{"formula": "CuMg2InSe4", "sg": "Pmn21, orthorhombic", "case": "gap: HSE06", "xc": "MPB, on r²SCAN with the gap of HSE06", "shortest wavelength with anomalous dispersion in a waveguide [nm]": 1011}